cesium gold manganese telluride (CsAuMnTe2) [Cmme, No. 67] was studied in PBEsol+DMFT (remark: not the ground state), where its largest lasting magnetic moment of any d shell in the paramagnetic regime equals 4.818 μB and its largest unscreened (instantaneous) d-shell local moment equals 4.837 μB.
iron gallium silicide (Fe5Ga2Si) [I4/mmm, No. 139] (biaxial ε∥ = +0.75%, (001) plane) was studied in PBEsol, where its out-of-plane strain ε⊥ for the (001) orientation equals -0.759 %.
Within HSE06+SOC, RhAsP [P2_1/c, No. 14] is found to have an intrinsic thermopower along the most conductive direction at 600 K of 559 μV K⁻¹, an intrinsic thermopower along the most conductive direction at 900 K of 381 μV K⁻¹, a thermoelectric power of the undoped crystal along its second-best conducting axis at 600 K of 619 μV K⁻¹, a thermoelectric power of the undoped crystal along its second-best conducting axis at 900 K of 423 μV K⁻¹, a thermoelectric power of the undoped crystal along its least conducting principal axis at 600 K of -171 μV K⁻¹ and a thermoelectric power of the undoped crystal along its least conducting principal axis at 900 K of -64 μV K⁻¹.
Within r2SCAN+rVV10, CuInAt4 [I-4] is found to have a hole eff. mass (ab plane) of 1.3 m₀ and a hole effective mass along the c axis of 1.2 m₀.
Within perturbation theory (r2SCAN), CaMg2Bi2 intermetallic [P-3m1, No. 164] is found to have a high-frequency dielectric constant used as input to AMSET of 10.8.
NaCl-type ScSe was studied in r2SCAN, where its α²F-weighted log-average phonon energy from r2SCAN equals 8.0 meV, its clean-limit London penetration depth (r2SCAN) equals 51 nm, its clean-limit coherence length (r2SCAN) equals 31 nm and its r2SCAN superconducting gap anisotropy on the Fermi surface equals 62 %.
calcium gold germanide (Ca3Au2Ge3) [Cmcm, No. 63] was studied in r2SCAN, where its Ca-3d N(EF) per eV per Ca atom equals 0.25, its Au-5d N(EF) per eV per Au atom equals 0.10, its Ge-4s N(EF) per eV per Ge atom equals 0.015 and its Ge-4p N(EF) per eV per Ge atom equals 0.48.
Within r2SCAN+rVV10, cesium copper titanium selenide (CsCu3TiSe4) [P2, No. 3] is found to have a compression modulus of 25 GPa.
Sr2AlGe [Amm2] was studied in r2SCAN, where its reflectance dip wavelength equals 540 nm and its reflectivity at the dip equals 37 %.
Within strained cells' levels (r2SCAN, without spin-orbit coupling), magnesium cadmium zinc telluride (Mg2CdZn2Te5) [C2, No. 5] (temperature: 900, bands: hse06, carriers: holes, doping: 19) is found to have a hole deformation potential of 1.3 eV.
Within PBEsol, indium bismuth sulfide (InBiS2) [C2/c, No. 15] is found to have a theoretical bandgap energy of 0.00 eV.
Within r2SCAN+rVV10, C10H10Cl6N2O2U [P-1, No. 2] is found to have an E_above_hull of 196 meV/atom, an atomisation energy per atom of 4.79 eV per atom, a density of 2.43 g/cm³ and a heat of formation with spin-orbit effects included of -0.611 eV per atom.
Within PET-OMat-S (machine-learned potential), Ag2CdSiSe2Te2 [Cm] is found to have an E_form of -0.26 eV per atom.
P-type transport in AgBO2 [I-42d, No. 122] was studied in r2SCAN+SOC, where its S (900 K, doping 1e+18 cm⁻³) equals 900 μV K⁻¹, its S (900 K, doping 1e+19 cm⁻³) equals 704 μV K⁻¹, its S (900 K, doping 1e+20 cm⁻³) equals 505 μV K⁻¹ and its S (900 K, doping 1e+21 cm⁻³) equals 308 μV K⁻¹.
Within r2SCAN, Cu2CoGeS4 [I-42m] is found to have a TCW of -121 K.
Ba4As2Br [I-42d, No. 122] was studied in r2SCAN+rVV10, where its volume per atom equals 35.0 Å³/atom.